Task: estimate the r2SCAN meta-GGA result for Y2C2S (C2/c).
Answer: cell volume (Z = 4) 344.8 Å³ and volume per atom 17.24 Å³